Calculated properties

Task: estimate the DFT (PBEsol) result for Sc2S3 (R-3c).
Answer: unit-cell volume (hexagonal axes, Z = 6) 616.8 Å³ and volume per atom 20.56 Å³